First-principles data

r2SCAN run on monoclinic LaAg3F6 (space group P21/c) finished: volume of the unit cell (20 atoms) = 298.2 Å³, volume per atom = 14.91 Å³
r2SCAN run on YGa2 (space group P6/mmm) finished: conventional cell volume = 62.48 Å³, number of atoms in the cell = 3
rev-vdW-DF2 run on InB4P3As2 (space group R3m) finished: unit cell volume (hexagonal axes, 30 atoms) = 452.1 Å³
PBEsol run on trigonal Hf2Si6C7Ge (space group P3m1) finished: unit-cell volume (16 atoms) = 201.1 Å³
r2SCAN run on PrRu3B2 (space group P6/mmm) finished: unit cell volume (6 atoms) = 81.00 Å³
r²SCANh run on rhombohedral Y18Cu6TiSi5S42 (space group R3) finished: cell volume V (hexagonal axes) = 4350 Å³, number of formula units Z = 3
r2SCAN run on tetragonal Mn2AlPt (space group P4/mmm) (remark: not the ground state) finished: unit cell volume = 57.73 Å³, number of formula units Z = 1
LDA run on tetragonal Si2GeC (space group P-4m2) finished: conventional cell volume (Z = 1) = 58.03 Å³
r2SCAN run on Pd4SiGe3 (space group Pm) finished: cell volume = 126.6 Å³, number of formula units Z = 1
PBEsol run on MgPb (space group Pmma) finished: unit-cell volume = 100.9 Å³, number of atoms in the cell = 4, volume per atom = 25.22 Å³
PET-OMat-S (machine-learned potential) run on rhombohedral MgCr3VSe8 (space group R3m) finished: cell volume V (hexagonal axes) = 855.5 Å³, number of formula units Z = 3
PBEsol run on Ba2PtSe (space group R-3m) finished: volume of the unit cell (hexagonal axes) = 396.7 Å³, number of atoms in the cell = 12
r2SCAN run on rhombohedral Zr5C4 (space group R-3m) finished: volume of the unit cell (hexagonal axes, 27 atoms) = 393.4 Å³
PBE run on cubic Y3ScHg4 (space group Im-3m) finished: cell volume (16 atoms) = 399.5 Å³, volume per atom = 24.97 Å³
LDA run on rock-salt GeC (space group Fm-3m) finished: unit-cell volume (8 atoms) = 80.09 Å³
SevenNet-0 (machine-learned potential) run on NiCu (space group C2/m) finished: volume of the unit cell = 44.75 Å³, number of atoms in the cell = 4
PBEsol run on rhombohedral MgInGaSiO6 (space group R3) finished: conventional cell volume (hexagonal axes) = 296.6 Å³, number of atoms in the cell = 30
SevenNet-l3i5 (machine-learned potential) run on orthorhombic Er2Ni2Al (space group Immm) finished: cell volume (10 atoms) = 183.5 Å³
HSE06 run on Hg2CdS3 (space group C2) finished: unit-cell volume (Z = 2) = 307.6 Å³, volume per atom = 25.63 Å³
HSE06 run on Na3TeF (space group Pm-3m) finished: unit cell volume = 103.2 Å³, number of formula units Z = 1, volume per atom = 20.64 Å³
PET-OMat-S (machine-learned potential) run on trigonal Sc2S2Te (space group P-3m1) finished: conventional cell volume = 115.3 Å³, number of formula units Z = 1
r2SCAN run on orthorhombic TiRhPt6BeSi (space group Imm2) finished: volume of the unit cell (Z = 2) = 291.4 Å³
MACE-MPA-0 (machine-learned potential) run on rhombohedral AuAl (space group R-3m) finished: conventional cell volume (hexagonal axes, Z = 3) = 105.3 Å³
r2SCAN run on InAlAs2 (space group Pna21) finished: cell volume V = 406.9 Å³, number of formula units Z = 4
rVV10 run on tetragonal Mn2CoGe (space group P4/mmm) finished: unit cell volume = 48.94 Å³, number of formula units Z = 1
PBEsol run on rhombohedral CsNbBr6 (space group R-3m) finished: conventional cell volume (hexagonal axes) = 884.3 Å³, number of atoms in the cell = 24
r²SCAN+rVV10 run on rhombohedral Al2Se3 (space group R3m) finished: cell volume (hexagonal axes, 15 atoms) = 344.7 Å³
MACE-MPA-0 (machine-learned potential) run on Ga5AlP3Sb3 (space group P3m1) finished: unit cell volume (Z = 1) = 302.3 Å³, volume per atom = 25.19 Å³
SCAN run on orthorhombic CdMgSeTe (space group Pmn21) finished: unit cell volume = 241.9 Å³, number of atoms in the cell = 8
PBEsol run on Nb3Ni4 (space group I4/mmm) finished: unit cell volume = 189.6 Å³, number of formula units Z = 2
MACE-MPA-0 (machine-learned potential) run on rhombohedral Na2ReMoO6 (space group R-3) finished: unit cell volume (hexagonal axes, 30 atoms) = 361.2 Å³, volume per atom = 12.04 Å³
HSE06 run on WIrNi2Ge2 (space group P4mm) finished: cell volume = 79.41 Å³, number of atoms in the cell = 6